Cu2CdSnTe2Se2 [Fmm2]
functional: HSE06 hybrid DFT
cell volume: 883.5 Å³
number of atoms in the cell: 32

Mn2Ru4Al3In3 [I4/mmm]
functional: r2SCAN+rVV10
cell volume: 363.5 Å³
number of formula units Z: 2

Sc3Pt2Ag3 [P-62m]
functional: r2SCAN meta-GGA
cell volume: 151.0 Å³
number of formula units Z: 1

HfFeNO [R3m]
functional: MACE-MPA-0 (machine-learned potential)
cell volume (hexagonal axes): 141.6 Å³
number of formula units Z: 3

Ag3AuRu2(SO4)6 [C2/m]
functional: r2SCAN meta-GGA
cell volume (72 atoms): 938.2 Å³
volume per atom: 13.03 Å³

Mg4Cu2SnGe [P-6m2]
functional: OFR2
cell volume: 145.9 Å³
number of atoms in the cell: 8
volume per atom: 18.24 Å³

hcp Lu
functional: SCAN
cell volume: 55.90 Å³
number of atoms in the cell: 2

Sr2PbHfO6 [P4/mmm]
functional: MACE-MPA-0 (machine-learned potential)
cell volume: 148.9 Å³
number of formula units Z: 1